[r2SCAN+U] PrVO3 (P21/c): Curie-Weiss temperature ΘCW (4f moments not included) = -53 K
[r2SCAN] Co₂HfMg (No. 123): colour parameter L* = 78, colour parameter a* = 0.00, b* coordinate in CIELAB colour space = 1, C* value in CIELAB color space = 1
[HSEsol] BiSr₂I(112̄0) slab (No. 166), 9.7 Å thick: calculated minimum direct energy gap = 1.248 eV
[r2SCAN] Ga₄Ru₄Y₃ (No. 71): magnetization M = 0.1 μB per atom